First-principles data

Calculations on C6H14CuO8 [P21/c] with r²SCAN+rVV10 yield an average Bader charge of Cu of 1.32 e, an average Bader charge of H of 0.23 e, an average Bader charge of C of 0.88 e and an average Bader charge of O of -1.22 e. With DFT (r2SCAN), we obtain for SrAg2GeS4 [I222] (remark: signs depend on the cell's orientation) an electro-optical coefficient r52 of -3.56 pm/V, an electro-optical coefficient r41 of -2.58 pm/V and an electro-optical coefficient r63 of -1.94 pm/V. Calculations on Mg4Se3S [R3m] with r²SCAN+rVV10 yield a modulus of rigidity (G) of 17.9 GPa, an elastic modulus of 48.3 GPa, a ν of 0.35, a mass per unit volume of 3.03 g/cc, a bulk modulus −V(∂P/∂V) of 53.0 GPa and a universal anisotropy index A^U of 1.3. With HSE06+D3, we obtain for ThTe2 [P-3m1] a total magnetic moment per atom of 0.00 μB per atom. Calculations on SrTi(PO4)2 [C2/c] (600 K) with DFT (r2SCAN) yield a frequency ω at which the normalized cumulative κL of 100 nm grains reaches 50% of 79 1/cm and a frequency ω at which the normalized cumulative κL of 100 nm grains reaches 90% of 545 1/cm. With r²SCAN+rVV10, we obtain for Ba2SrAl2As4 [C2/m] a C11 of 83.3 GPa, a C12 of 19.5 GPa, a C13 of 20.4 GPa, a C22 of 95.4 GPa, a C23 of 26.3 GPa and a C33 of 84.7 GPa. With DFT (r2SCAN), we obtain for NbPd14Sb [P4/mmm] an imaginary dielectric function ε2 (interband only) at 3 eV of 13 and an imaginary dielectric function ε2 (interband only) at 5 eV of 5.5. Calculations on electrons in Ba3SnO [Imma] with r²SCAN + SOC (remark: The undoped crystal's own electrons and holes change the coefficient by 10 μV/K or more up to 10¹⁹ per cm³ at 300 K, up to 10²⁰ at 600 K and up to 10²⁰ at 900 K, and the second set's often at heavier doping and lower temperature too. Those values, of which some even have their sign reversed, hang on the gap, and on giving electrons and holes the same relaxation time. r2SCAN can close a real gap) yield a S (300 K, doping 1e+18 cm⁻³) of -13 μV K⁻¹, a S (300 K, doping 1e+19 cm⁻³) of -90 μV K⁻¹, a S (300 K, doping 1e+20 cm⁻³) of -70 μV K⁻¹ and a S (300 K, doping 1e+21 cm⁻³) of -42 μV K⁻¹. Calculations on FeNi2ZnN [P4/mmm] with DFT (r2SCAN) yield a computed E_gap of 0.00 eV. Calculations on Mg vacancy in MgHgSn2P4 [I-4] (in the growth that favours it most) with r²SCAN+rVV10 with HSE06 band edges (remark: further charges may be stable) yield an E_form at the VBM (q = +3) of 1.50 eV, an E_form at the VBM (q = +2) of 1.02 eV, an E_form at the VBM (q = +1) of 1.51 eV, an E_form at the VBM (q = 0) of 2.21 eV and an E_form at the VBM (q = -2) of 3.56 eV. Calculations on RbSrSb [P6_3/mmc] with MACE-MPA-0 (machine-learned potential) yield a polycrystalline shear modulus in the Voigt-Reuss-Hill approximation of 16.19 GPa, an E_VRH of 40.24 GPa, an elastic stiffness coefficient c11 of 47.46 GPa, an elastic stiffness coefficient c12 of 18.65 GPa, an elastic stiffness coefficient c13 of 16.37 GPa and an elastic stiffness coefficient c33 of 38.61 GPa. With DFT (r2SCAN), we obtain for NiPt [Cm] a slope of ln(magnetic moment) vs. ln(volume) of 0.87 and a bulk modulus −V(∂P/∂V) of 215 GPa. With r²SCAN+rVV10, we obtain for C6H15NO2 [P-1] a convex hull distance ΔE_hull of 46 meV atom⁻¹, a cohesive energy (E_coh) of 4.22 eV atom⁻¹ and a mass per unit volume of 1.15 g/cc. With hybrid DFT (HSE06), we obtain for Ti2I3Br3 [P-62m] a computed E_gap of 2.26 eV. With DFT (r2SCAN), we obtain for CsPd4Se2Cl4 [I-42m] a total magnetic moment per atom of 0.00 μB per atom. Calculations on C8H12N2S2Zn2 [Cmc2_1] with r²SCAN+rVV10 yield a convex hull distance ΔE_hull of 95 meV atom⁻¹, a cohesive energy (E_coh) of 4.43 eV atom⁻¹ and a mass per unit volume of 2.24 g/cc.